{"formula": "tetragonal RhRuBaAs₂", "sg": "I4̄m2, tetragonal", "xc": "DFT-r2SCAN", "reflectance (450 nm) [%]": 40, "reflectance (550 nm) [%]": 41, "reflectance (633 nm) [%]": 48, "reflectance (650 nm) [%]": 48}
{"formula": "orthorhombic Cu₂Pt₃Mg₂", "sg": "Cmmm, orthorhombic", "xc": "DFT-r2SCAN", "reflectance (450 nm) [%]": 56, "reflectance (550 nm) [%]": 58, "reflectance (633 nm) [%]": 57, "reflectance (650 nm) [%]": 57}
{"formula": "hexagonal Al₃Nb₅B", "sg": "P6₃/mcm, hexagonal", "xc": "DFT-r2SCAN", "reflectance (450 nm) [%]": 51, "reflectance (550 nm) [%]": 57, "reflectance (633 nm) [%]": 59, "reflectance (650 nm) [%]": 59}
{"formula": "GdRh5", "sg": "P6/mmm", "xc": "DFT-r2SCAN", "reflectance (450 nm) [%]": 64, "reflectance (550 nm) [%]": 65, "reflectance (633 nm) [%]": 68, "reflectance (650 nm) [%]": 69}
{"formula": "orthorhombic ordered Na₀.₅Li₁.₅Ge", "sg": "Pnma, orthorhombic", "xc": "DFT-r2SCAN", "reflectance (450 nm) [%]": 22, "reflectance (550 nm) [%]": 39, "reflectance (633 nm) [%]": 52, "reflectance (650 nm) [%]": 54}
{"formula": "Ag", "sg": "Fm-3m", "xc": "DFT-r2SCAN", "reflectance (450 nm) [%]": 95, "reflectance (550 nm) [%]": 97, "reflectance (633 nm) [%]": 97, "reflectance (650 nm) [%]": 97}
{"formula": "tetragonal Ni₂YbSi₂", "sg": "I4/mmm, tetragonal", "xc": "DFT-r2SCAN", "reflectance (450 nm) [%]": 35, "reflectance (550 nm) [%]": 47, "reflectance (633 nm) [%]": 57, "reflectance (650 nm) [%]": 61}
{"formula": "orthorhombic Au₅AgY₆", "sg": "Cmmm, orthorhombic", "xc": "DFT-r2SCAN", "reflectance (450 nm) [%]": 30, "reflectance (550 nm) [%]": 37, "reflectance (633 nm) [%]": 52, "reflectance (650 nm) [%]": 56}
{"formula": "ScNbB4", "sg": "Immm", "xc": "DFT-r2SCAN", "reflectance (450 nm) [%]": 50, "reflectance (550 nm) [%]": 51, "reflectance (633 nm) [%]": 55, "reflectance (650 nm) [%]": 56}
{"formula": "monoclinic NiCaBa", "sg": "P2₁/m, monoclinic", "xc": "r2SCAN+rVV10", "reflectance (450 nm) [%]": 53, "reflectance (550 nm) [%]": 47, "reflectance (633 nm) [%]": 53, "reflectance (650 nm) [%]": 54}
{"formula": "orthorhombic AlCu₂Yb₂", "sg": "Immm, orthorhombic", "xc": "DFT-r2SCAN", "reflectance (450 nm) [%]": 67, "reflectance (550 nm) [%]": 71, "reflectance (633 nm) [%]": 71, "reflectance (650 nm) [%]": 71}
{"formula": "monoclinic CuY₄Te₂Se", "sg": "P2/m, monoclinic", "xc": "r2SCAN+rVV10", "reflectance (450 nm) [%]": 27, "reflectance (550 nm) [%]": 24, "reflectance (633 nm) [%]": 29, "reflectance (650 nm) [%]": 31}
{"formula": "tetragonal Ir₂ScSiB", "sg": "I4mm, tetragonal", "xc": "DFT-r2SCAN", "reflectance (450 nm) [%]": 46, "reflectance (550 nm) [%]": 48, "reflectance (633 nm) [%]": 47, "reflectance (650 nm) [%]": 47}
{"formula": "tetragonal InCu₂Ca₅", "sg": "I4/mcm, tetragonal", "xc": "DFT-r2SCAN", "reflectance (450 nm) [%]": 62, "reflectance (550 nm) [%]": 65, "reflectance (633 nm) [%]": 66, "reflectance (650 nm) [%]": 66}
{"formula": "monoclinic Ag₃OF", "sg": "C2/m, monoclinic", "xc": "DFT-r2SCAN", "reflectance (450 nm) [%]": 27, "reflectance (550 nm) [%]": 25, "reflectance (633 nm) [%]": 26, "reflectance (650 nm) [%]": 27}